Calculated properties

1. Nb2BAs [#194]: r2SCAN+SOC cell volume 119.2 Å³, number of atoms in the cell 8
2. HfPdP [#189]: PET-OMat-S (machine-learned potential) conventional cell volume 142.7 Å³, number of atoms in the cell 9